Calculated properties

formula, symmetry, case, theory, remark, result
cubic trihafnium tetranitride(100), -, "top layer a half layer of Hf, then 2 N, from the bulk band edges", HSE06 hybrid DFT, -, surface ionisation energy 3.99 eV
Rb2PtF4, P4/mmm, -, r2SCAN meta-GGA, -, electron eff. mass (ab plane) 2.2 mₑ
Ti5MoIr4, P4/mmm, -, r2SCAN meta-GGA, -, Vzz at the Mo nucleus 8.51 ×10²¹ V/m²; asymmetry parameter of the electric field gradient at Mo 0.00; unsigned quadrupole coupling constant (QCC) of Mo 4.53 MHz; highest zero-field quadrupole resonance frequency of the Mo nuclei 1.36 MHz
CaAg3Ga3(010), P21/m, 6.5 Å thin film, r2SCAN meta-GGA, doubtful: it includes the strain energy of another functional's geometry, surface energy σ 0.82 J/m^2
YbRu2P2, I4/mmm, -, r2SCAN meta-GGA, -, first moment of the normalized ytterbium partial phonon density of states 92 cm-1; first moment of the normalized ruthenium partial phonon density of states 199 cm-1; first moment of the normalized phosphorus partial phonon density of states 324 cm-1
HfTaNbC2, Imm2, +2% isotropic strain within the (001) plane, MACE-MPA-0 (machine-learned potential), -, lowest ω_opt(Γ) (< 0 if imaginary) 104.4 cm-1
CaSb2S3O, Cm, keeping the CaIn2S3O lattice, DFT (PBEsol), -, lowest ω_opt(Γ) (< 0 if imaginary) -88.70 cm-1
BaErAgS3, C2/m, -, r2SCAN shifted to the HSE06 gap, 4f levels left out, "calculated blueshift of the absorption onset from the bandgap 0.80 eV; E_onset (direct absorption, α = 10/μm) 3.57 eV; direct optical absorption coefficient α at λ = 589 nm 0.32 per μm; theoretical maximum power conversion efficiency of a 0.5 μm thick solar cell from direct absorption 10.7 %"
monoclinic zirconium oxide, P21/c, N_O–F_i pair, HSE06 hybrid DFT, N_O–F_i(+4) can rearrange into a lower defect; the host may rearrange around N_O–F_i(+4); N_O–F_i can rearrange into a lower defect, metastable (5+/4+) level relative to the valence band maximum 0.33 eV; metastable (5+/4+) level's depth below the conduction band minimum 4.88 eV
Zn3TeS2, Cc, free holes, r2SCAN + spin-orbit coupling, -, maximum S²σ/τ at room temperature for abs(S) ≥ 100 μV/K 6.3 ×10¹⁰ W/(m K² s)
SrYPt2Zn2, P-3m1, -, r2SCAN meta-GGA, -, interband contribution to ε2 at 3 eV 9.4; interband contribution to ε2 at 5 eV 3.9
K2Ni2Si2O7, P-31m, -, r2SCAN+U, -, shear modulus G 78 GPa; E 197 GPa